First-principles data

According to DFT-LDA, KSrBi in F-43m (remark: without LO-TO splitting) has a highest zone-center phonon frequency of 128 cm⁻¹.
According to r²SCAN, LaAm5N6 in C2/m has a nearest neighbours (Am–N) of 2.41 Å and a nearest neighbours (La–N) of 2.62 Å.
At the SOGGA level, a sheet of ordered WSe1.5Te0.5 in Pm (1-layer) (remark: doubtful) shows a surface electron affinity of 4.91 eV.
According to r²SCAN, Ca6CuZn2 in Immm has a volume of 30.5 Å³ per atom.